Simulation summary

SrAl3 [P63/mmc, no. 194]
functional: DFT (r2SCAN)
L*: 80
a* coordinate in CIELAB color space: 4
CIELAB yellow-blue coordinate b*: -2
chroma (C*ab): 5

Sc4NbRu5 [P4/mmm, no. 123]
functional: DFT (r2SCAN)
L*: 75
a* coordinate in CIELAB color space: 0.00
CIELAB yellow-blue coordinate b*: 0.00
chroma (C*ab): 0.00

Ba9Ge3N2 [P-3m1, no. 164]
functional: DFT (r2SCAN)
L*: 74
a* coordinate in CIELAB color space: -7
CIELAB yellow-blue coordinate b*: 9
chroma (C*ab): 12

La2PtZn4Ge3 [P-4m2, no. 115]
functional: DFT (r2SCAN)
L*: 79
a* coordinate in CIELAB color space: 0.00
CIELAB yellow-blue coordinate b*: 2
chroma (C*ab): 2

Sc2InN [Cmcm, no. 63]
functional: DFT (r2SCAN)
L*: 72
a* coordinate in CIELAB color space: 2
CIELAB yellow-blue coordinate b*: 0.00
chroma (C*ab): 2

CaGaAs [Pnma]
functional: DFT (r2SCAN)
L*: 72
a* coordinate in CIELAB color space: -1
CIELAB yellow-blue coordinate b*: 0.00
chroma (C*ab): 1

Sc4SbAs2Se [P2/m]
functional: DFT (r2SCAN)
L*: 67
a* coordinate in CIELAB color space: 1
CIELAB yellow-blue coordinate b*: -2
chroma (C*ab): 2

YMg4Ag [P-62m]
functional: DFT (r2SCAN)
L*: 85
a* coordinate in CIELAB color space: -1
CIELAB yellow-blue coordinate b*: 5
chroma (C*ab): 5

TbCu4Au [F-43m, no. 216]
functional: DFT (r2SCAN)
L*: 76
a* coordinate in CIELAB color space: -10
CIELAB yellow-blue coordinate b*: -5
chroma (C*ab): 11

LaCu6Ge2 [P4/mmm]
functional: DFT (r2SCAN)
L*: 81
a* coordinate in CIELAB color space: 0.00
CIELAB yellow-blue coordinate b*: 7
chroma (C*ab): 7

SrCa3Rh [Pm-3m]
functional: DFT (r2SCAN)
L*: 77
a* coordinate in CIELAB color space: -1
CIELAB yellow-blue coordinate b*: 4
chroma (C*ab): 4

Cu5Au2 [C2/m, no. 12]
functional: DFT (r2SCAN)
L*: 84
a* coordinate in CIELAB color space: 0.00
CIELAB yellow-blue coordinate b*: 9
chroma (C*ab): 9

Ti5NbZn2 [I4/mmm, no. 139]
functional: DFT (r2SCAN)
L*: 79
a* coordinate in CIELAB color space: -1
CIELAB yellow-blue coordinate b*: 2
chroma (C*ab): 3

D024 ZrPd3
functional: DFT (r2SCAN)
L*: 82
a* coordinate in CIELAB color space: -3
CIELAB yellow-blue coordinate b*: -1
chroma (C*ab): 3

ZrTa4Mo5 [P4/mmm, no. 123]
functional: DFT (r2SCAN)
L*: 77
a* coordinate in CIELAB color space: 2
CIELAB yellow-blue coordinate b*: 3
chroma (C*ab): 3

Cu3AuSn [P213, no. 198]
functional: DFT (r2SCAN)
L*: 90
a* coordinate in CIELAB color space: 0.00
CIELAB yellow-blue coordinate b*: 12
chroma (C*ab): 12

Sr5Ge2Si [I4/mcm]
functional: DFT (r2SCAN)
L*: 74
a* coordinate in CIELAB color space: -4
CIELAB yellow-blue coordinate b*: -4
chroma (C*ab): 6

Mg3Pt3CuZn2 [P-62m]
functional: DFT (r2SCAN)
L*: 83
a* coordinate in CIELAB color space: -1
CIELAB yellow-blue coordinate b*: 9
chroma (C*ab): 9

Y17Al12 [I-43m, no. 217]
functional: DFT (r2SCAN)
L*: 80
a* coordinate in CIELAB color space: 0.00
CIELAB yellow-blue coordinate b*: 2
chroma (C*ab): 2

CaNiGeSi2 [I4mm, no. 107]
functional: DFT (r2SCAN)
L*: 78
a* coordinate in CIELAB color space: -1
CIELAB yellow-blue coordinate b*: -4
chroma (C*ab): 4

LaNiCuAs2 [I-4m2, no. 119]
functional: DFT (r2SCAN)
L*: 72
a* coordinate in CIELAB color space: 2
CIELAB yellow-blue coordinate b*: -1
chroma (C*ab): 2

LaYAuSi3 [Fmmm]
functional: DFT (r2SCAN)
L*: 75
a* coordinate in CIELAB color space: 0.00
CIELAB yellow-blue coordinate b*: 5
chroma (C*ab): 5

TiNb2Al2 [P4/mbm]
functional: DFT (r2SCAN)
L*: 74
a* coordinate in CIELAB color space: 1
CIELAB yellow-blue coordinate b*: 0.00
chroma (C*ab): 1

Hf3Fe2Ir [P4/mmm, no. 123]
functional: DFT (r2SCAN)
L*: 75
a* coordinate in CIELAB color space: -1
CIELAB yellow-blue coordinate b*: 2
chroma (C*ab): 2